DFT (r2SCAN) predicts that a (011)-oriented IrNiMg surface (Imma) (terminated by Mg over Ir) has a work function of 4.17 eV. DFT (r2SCAN) gives a (11-20)-oriented MnZr6Se2 surface (P-62m) (terminated by Zr over 2 Zr) a work function of 3.47 eV. DFT (r2SCAN) gives a (101)-oriented In4ZnPd surface (P4/mmm) (11.1 Å thick film) a work function of 4.16 eV. DFT-PBEsol gives a (101)-oriented Sn2Y surface (Cmcm) a work function of 3.78 eV. mBEEF gives the (110) surface of MgZrPd2 (P4/mmm) (9.1 Å film) a work function of 3.95 eV. hybrid DFT (HSE06) predicts that a (10-11)-oriented Sn4Ni2Pd surface (R-3m) (10.6 Å thick film) has a work function of 4.47 eV. r²SCAN+rVV10 gives the (01-12) surface of CaNi3 (R-3m) a work function of 3.57 eV. DFT (r2SCAN) gives a (10-10)-oriented Zn3Ni2IrLa3 surface (P-62m) (18.5 Å thick film) a work function of 2.62 eV. r²SCAN+rVV10 predicts that a (201)-oriented Zr3Ge surface (P42/n) has a work function of 3.55 eV. DFT (r2SCAN) predicts that a (101)-oriented SnV2 surface (I4/mmm) (6.1 Å thick film) has a work function of 3.55 eV. DFT (r2SCAN) gives a (010)-oriented Ga3Hf2 surface (Fdd2) (terminated by half a plane of Ga over Hf) a work function of 4.07 eV. DFT (r2SCAN) predicts that a (10-1)-oriented MoTi5N6 surface (C2/m) has a work function of 2.91 eV. hybrid DFT (HSE06) predicts that a (110)-oriented CuPdIrTi surface (F-43m) (6.4 Å thick film) has a work function of 4.51 eV. DFT (r2SCAN) predicts that a (10-10)-oriented PbAgLu surface (P-62m) (terminated by half a plane of PbAgLu over Ag) has a work function of 3.78 eV. DFT (r2SCAN) predicts that a (105)-oriented Fe2DySi2 surface (I4/mmm) has a work function of 3.57 eV. DFT (r2SCAN) predicts that the (110) surface of dibismuth tetroxide (BiO2) (P42/mnm) has a work function of 5.73 eV. r²SCAN+rVV10 predicts that a (103)-oriented SnNiGe2As4 surface (I-42m) (spin polarisation off) has a work function of 4.79 eV. DFT (r2SCAN) predicts that the (110) surface of Ni7Ir (Fm-3m) (ending in 2 Ni (out of Ni3Ir) over 4 Ni) has a work function of 4.46 eV. DFT (r2SCAN) gives the (111) surface of elemental manganese (Mn) (P4132) (terminated by 3 Mn over Mn) a work function of 4.01 eV. When Mn (α, I-43m) is measured, the work function is 3.83 eV. DFT (r2SCAN) gives a (01-12)-oriented 33R-carborundum surface (terminated by Si over C (out of SiC) and Si) a work function of 4.81 eV. In experiments on SiC (phase not stated), the work function is 3.5 eV (thermionic emission). DFT (r2SCAN) predicts that the (101) surface of PrBeN (Cmcm) has a work function of 2.58 eV. DFT-PBEsol predicts that a (100) slab of SnLaMg2Ge (thickness ~9 Å, In replacing the outermost Mg atoms) has a work function of 3.80 eV. DFT-PBEsol gives a (010)-oriented Cu2Ba3O5 surface (Immm) (8.1 Å thick film) a work function of 3.29 eV. DFT (r2SCAN) predicts that a (01-12)-oriented Cu3Si2 surface (R-3m) has a work function of 4.23 eV. r²SCAN+rVV10 gives a (10-10)-oriented Bi3Th5 surface (P63/mcm) (terminated by Bi over Th) a work function of 3.69 eV. DFT (r2SCAN) gives a (210)-oriented Ti3HfN4 surface (Pm-3m) (terminated by HfTiN2 over Ti2N2) a work function of 2.53 eV. DFT (r2SCAN) gives the (11-21) surface of chromium diboride (CrB2) (P63/mmc) (spin polarisation off) a work function of 4.16 eV. When CrB2 (P6/mmm) is measured, the work function is 3.36 eV. DFT (r2SCAN) predicts that the (0001) surface of RhZr2Te6 (R-3m) has a work function of 4.87 eV. DFT (r2SCAN) predicts that a (110)-oriented InNi4Tm surface (F-43m) (terminated by TmNi2In over 2 Ni) has a work function of 3.77 eV. DFT (r2SCAN) gives a (0001)-oriented ZnCuRhMg3Y3 surface (P-6) (terminated by Y3Cu over Mg3RhZn) a work function of 3.13 eV. DFT (r2SCAN) gives a (100)-oriented Co3Th surface (Cmcm) a work function of 3.42 eV. PBEsol+D3 gives a (100)-oriented CuCsF3 surface (P4/mbm) (12.9 Å thick film) (remark: doubtful) a work function of 5.61 eV.